Computed values

r2SCAN with HSE06 band edges predicts that a substitutional N impurity at the O site in orthorhombic zirconium tungstate phosphate (defect on 8d at 0.07, 0.35, 0.87, under the growth conditions where it forms most easily) has a formation energy (EF = Eg/2) of 3.17 eV.